GGA-PBE run on In3AlGa2As6 (P31m) finished: volume of the conventional unit cell = 319.4 Å³, number of atoms in the cell = 12
r²SCAN run on trivanadium heptoxide (No. 59) finished: unit cell volume = 248.6 Å³, number of formula units Z = 2, volume per atom = 12.43 Å³
r2SCAN+U run on Rb2USCl5 (No. 107) finished: volume of the conventional unit cell = 562.7 Å³, number of formula units Z = 2, volume per atom = 31.26 Å³
GGA-PBEsol run on HfSnO4 (No. 65) finished: cell volume V = 148.4 Å³, number of formula units Z = 2
r2SCAN+rVV10 run on Ba3Pt (No. 65) finished: volume of the unit cell (Z = 2) = 400.5 Å³
GGA-PBEsol run on TaAg2Cu (P4/mmm) finished: unit cell volume (Z = 1) = 61.78 Å³
PET-OMat-S (machine-learned potential) run on ordered In0.8Al0.2Sb (No. 8) finished: conventional cell volume (20 atoms) = 703.3 Å³
GGA-PBEsol run on ordered Hf0.5Ti0.5Si (No. 31) finished: volume of the unit cell (8 atoms) = 124.8 Å³, volume per atom = 15.60 Å³